Calculated properties

## C₁₉H₁₅N₃OS (No. 4)
r2SCAN+rVV10 results
C–H nearest-neighbor distance: 1.08 Å
C–N nearest-neighbor distance: 1.17 Å
C–O nearest-neighbor distance: 1.23 Å
nearest-neighbour spacing d(C–C): 1.35 Å
C–S nearest-neighbor distance: 1.74 Å

## ZrTaAs (No. 139)
r2SCAN results
nearest-neighbour spacing d(Ta–Ta): 2.76 Å
Zr–As nearest-neighbor distance: 2.77 Å